DFT results

At the r2SCAN level, Mg6Al7 in R-3m shows a states at the Fermi level per eV per atom of its element (Al 3p) of 0.33.
At the r2SCAN level, La5Ga3 in I4/mcm shows a states at the Fermi level per eV per atom of its element (La 5d) of 1.04, a states at the Fermi level per eV per atom of its element (La 4f) of 0.098, a states at the Fermi level per eV per atom of its element (Ga 4s) of 0.030 and a states at the Fermi level per eV per atom of its element (Ga 4p) of 0.37.
At the r²SCAN+rVV10 level, RuBr3 in P63/mcm, #193 shows a states at the Fermi level per eV per atom of its element (Ru 4d) of 1.59 and a states at the Fermi level per eV per atom of its element (Br 4p) of 0.35.
At the r2SCAN level, Zr3GaCN in P-3m1, #164 shows a states at the Fermi level per eV per atom of its element (Zr 4d) of 0.57, a states at the Fermi level per eV per atom of its element (Ga 4s) of 0.017, a states at the Fermi level per eV per atom of its element (Ga 4p) of 0.19, a states at the Fermi level per eV per atom of its element (C 2p) of 0.047 and a states at the Fermi level per eV per atom of its element (N 2p) of 0.14.
At the r2SCAN level, PtTl2 in I4/mcm shows a states at the Fermi level per eV per atom of its element (Pt 5d) of 0.24, a states at the Fermi level per eV per atom of its element (Tl 6s) of 0.064 and a states at the Fermi level per eV per atom of its element (Tl 6p) of 0.32.
According to r²SCAN+U, Sr3BiFe2O9 in P-3m1, #164 has a states at the Fermi level per eV per atom of its element (Sr 4d) of 0.001, a states at the Fermi level per eV per atom of its element (Bi 6s) of 0.025, a states at the Fermi level per eV per atom of its element (Bi 6p) of 0.010, a states at the Fermi level per eV per atom of its element (Fe 3d) of 0.11 and a states at the Fermi level per eV per atom of its element (O 2p) of 0.075.
According to r2SCAN, Y3Rh4Sn in R-3m, #166 has a states at the Fermi level per eV per atom of its element (Y 4d) of 0.37, a states at the Fermi level per eV per atom of its element (Rh 4d) of 0.77, a states at the Fermi level per eV per atom of its element (Sn 5s) of 0.036 and a states at the Fermi level per eV per atom of its element (Sn 5p) of 0.68.
According to r2SCAN, ordered IrGa0.5Al1.5 in Pmc21, #26 has a states at the Fermi level per eV per atom of its element (Ir 5d) of 0.24, a states at the Fermi level per eV per atom of its element (Ga 4s) of 0.050, a states at the Fermi level per eV per atom of its element (Ga 4p) of 0.19 and a states at the Fermi level per eV per atom of its element (Al 3p) of 0.16.
At the r2SCAN level, U2Rh3Si5 in Ibam, #72 shows a states at the Fermi level per eV per atom of its element (U 6d) of 0.41, a states at the Fermi level per eV per atom of its element (U 5f) of 1.40, a states at the Fermi level per eV per atom of its element (Rh 4d) of 0.46 and a states at the Fermi level per eV per atom of its element (Si 3p) of 0.18.
According to r2SCAN, Y4CoZn3 in P4/mmm, #123 has a states at the Fermi level per eV per atom of its element (Y 4d) of 0.95, a states at the Fermi level per eV per atom of its element (Co 3d) of 0.21 and a states at the Fermi level per eV per atom of its element (Zn 3d) of 0.018.
At the r2SCAN level, Pd13Si2 in P-1, #2 shows a states at the Fermi level per eV per atom of its element (Pd 4d) of 0.50 and a states at the Fermi level per eV per atom of its element (Si 3p) of 0.20.
At the r2SCAN level, YbPtSi in Pnma, #62 shows a states at the Fermi level per eV per atom of its element (Yb 5d) of 0.42, a states at the Fermi level per eV per atom of its element (Yb 4f) of 1.45, a states at the Fermi level per eV per atom of its element (Pt 5d) of 0.27 and a states at the Fermi level per eV per atom of its element (Si 3p) of 0.51.
At the r2SCAN level, NiRu4Ga5 in P4/mmm, #123 shows a states at the Fermi level per eV per atom of its element (Ni 3d) of 0.37, a states at the Fermi level per eV per atom of its element (Ru 4d) of 1.46, a states at the Fermi level per eV per atom of its element (Ga 4s) of 0.012 and a states at the Fermi level per eV per atom of its element (Ga 4p) of 0.13.
At the r2SCAN level, Y4GaAsS2 in P2/m, #10 shows a states at the Fermi level per eV per atom of its element (Y 4d) of 0.27, a states at the Fermi level per eV per atom of its element (Ga 4s) of 0.002, a states at the Fermi level per eV per atom of its element (Ga 4p) of 0.34, a states at the Fermi level per eV per atom of its element (As 4s) of 0.001, a states at the Fermi level per eV per atom of its element (As 4p) of 0.073 and a states at the Fermi level per eV per atom of its element (S 3p) of 0.039.
According to r2SCAN, Ti2Mn5AlB2 in P4/mbm, #127 has a states at the Fermi level per eV per atom of its element (Ti 3d) of 0.68, a states at the Fermi level per eV per atom of its element (Mn 3d) of 0.65, a states at the Fermi level per eV per atom of its element (Al 3p) of 0.063 and a states at the Fermi level per eV per atom of its element (B 2p) of 0.080.
At the r2SCAN level, BaPd2SnSb in P4/nmm shows a states at the Fermi level per eV per atom of its element (Ba 5d) of 0.49, a states at the Fermi level per eV per atom of its element (Pd 4d) of 0.31, a states at the Fermi level per eV per atom of its element (Sn 5s) of 0.071, a states at the Fermi level per eV per atom of its element (Sn 5p) of 0.44, a states at the Fermi level per eV per atom of its element (Sb 5s) of 0.030 and a states at the Fermi level per eV per atom of its element (Sb 5p) of 0.66.
According to r2SCAN, VWIrPt in Pmmm, #47 has a states at the Fermi level per eV per atom of its element (V 3d) of 0.80, a states at the Fermi level per eV per atom of its element (W 5d) of 0.56, a states at the Fermi level per eV per atom of its element (Ir 5d) of 0.26 and a states at the Fermi level per eV per atom of its element (Pt 5d) of 0.19.
According to r²SCAN+rVV10, Li3Pa3Se8 in R-3m, #166 has a states at the Fermi level per eV per atom of its element (Pa 6d) of 0.051, a states at the Fermi level per eV per atom of its element (Pa 5f) of 1.16 and a states at the Fermi level per eV per atom of its element (Se 4p) of 0.010.
At the r2SCAN level, Ca3Mg7Au4 in C2/m, #12 shows a states at the Fermi level per eV per atom of its element (Ca 3d) of 0.57 and a states at the Fermi level per eV per atom of its element (Au 5d) of 0.041.
At the r2SCAN level, SrNiCuGa in R3m, #160 shows a states at the Fermi level per eV per atom of its element (Sr 4d) of 0.34, a states at the Fermi level per eV per atom of its element (Ni 3d) of 0.55, a states at the Fermi level per eV per atom of its element (Cu 3d) of 0.11, a states at the Fermi level per eV per atom of its element (Ga 4s) of 0.034 and a states at the Fermi level per eV per atom of its element (Ga 4p) of 0.62.
At the r²SCAN+rVV10 level, ordered InSb0.25As0.75 in P-43m, #215 shows a states at the Fermi level per eV per atom of its element (In 5s) of 0.00, a states at the Fermi level per eV per atom of its element (In 5p) of 0.00, a states at the Fermi level per eV per atom of its element (Sb 5s) of 0.00, a states at the Fermi level per eV per atom of its element (Sb 5p) of 0.004, a states at the Fermi level per eV per atom of its element (As 4s) of 0.00 and a states at the Fermi level per eV per atom of its element (As 4p) of 0.003.
At the r2SCAN level, La3Zn3Al8 in Immm shows a states at the Fermi level per eV per atom of its element (La 5d) of 0.78, a states at the Fermi level per eV per atom of its element (La 4f) of 0.080, a states at the Fermi level per eV per atom of its element (Zn 3d) of 0.017 and a states at the Fermi level per eV per atom of its element (Al 3p) of 0.22.
At the r²SCAN+rVV10 level, AgBi in P21/m, #11 shows a states at the Fermi level per eV per atom of its element (Ag 4d) of 0.064, a states at the Fermi level per eV per atom of its element (Bi 6s) of 0.026 and a states at the Fermi level per eV per atom of its element (Bi 6p) of 0.65.
According to r2SCAN, MnPt6Zn in P4/mmm, #123 has a states at the Fermi level per eV per atom of its element (Mn 3d) of 0.21, a states at the Fermi level per eV per atom of its element (Pt 5d) of 0.82 and a states at the Fermi level per eV per atom of its element (Zn 3d) of 0.009.
According to r2SCAN, TmPdZn in Pnma, #62 has a states at the Fermi level per eV per atom of its element (Tm 5d) of 0.63, a states at the Fermi level per eV per atom of its element (Pd 4d) of 0.11 and a states at the Fermi level per eV per atom of its element (Zn 3d) of 0.006.
According to r²SCAN+rVV10, La2Au3As3 in P63/mcm, #193 has a states at the Fermi level per eV per atom of its element (La 5d) of 0.073, a states at the Fermi level per eV per atom of its element (La 4f) of 0.023, a states at the Fermi level per eV per atom of its element (Au 5d) of 0.016, a states at the Fermi level per eV per atom of its element (As 4s) of 0.006 and a states at the Fermi level per eV per atom of its element (As 4p) of 0.034.
At the r²SCAN+U level, BaCuOsO5 in C2/c shows a states at the Fermi level per eV per atom of its element (Ba 5d) of 0.038, a states at the Fermi level per eV per atom of its element (Cu 3d) of 0.15, a states at the Fermi level per eV per atom of its element (Os 5d) of 0.70 and a states at the Fermi level per eV per atom of its element (O 2p) of 0.15.
At the r2SCAN level, La2Rh3GaSi4 in P-4m2 shows a states at the Fermi level per eV per atom of its element (La 5d) of 0.66, a states at the Fermi level per eV per atom of its element (La 4f) of 0.085, a states at the Fermi level per eV per atom of its element (Rh 4d) of 0.47, a states at the Fermi level per eV per atom of its element (Ga 4s) of 0.050, a states at the Fermi level per eV per atom of its element (Ga 4p) of 0.20 and a states at the Fermi level per eV per atom of its element (Si 3p) of 0.37.
At the r2SCAN level, Yb2PtGe6 in Amm2, #38 shows a states at the Fermi level per eV per atom of its element (Yb 5d) of 0.36, a states at the Fermi level per eV per atom of its element (Yb 4f) of 1.29, a states at the Fermi level per eV per atom of its element (Pt 5d) of 0.25, a states at the Fermi level per eV per atom of its element (Ge 4s) of 0.027 and a states at the Fermi level per eV per atom of its element (Ge 4p) of 0.29.
At the r2SCAN level, YRh2 in Fd-3m shows a states at the Fermi level per eV per atom of its element (Y 4d) of 0.31 and a states at the Fermi level per eV per atom of its element (Rh 4d) of 0.49.
At the r2SCAN level, MgRhP in P-62m, #189 shows a states at the Fermi level per eV per atom of its element (Rh 4d) of 0.41 and a states at the Fermi level per eV per atom of its element (P 3p) of 0.22.
According to r2SCAN, Y3Ir2Al3 in Pnma has a states at the Fermi level per eV per atom of its element (Y 4d) of 0.93, a states at the Fermi level per eV per atom of its element (Ir 5d) of 0.45 and a states at the Fermi level per eV per atom of its element (Al 3p) of 0.57.